First-principles data

Br₆CePu [C2/m]; r²SCAN+rVV10; single-layer electron affinity 5.06 eV; net moment μ_net of the free-standing layer 6 μB per formula unit; vertical distance between the top and bottom atoms of a layer 3.89 Å; relaxation strain of the exfoliated layer 0.0 %; layer-to-layer distance in the crystal 5.83 Å; minimum interlayer atom–atom distance 3.89 Å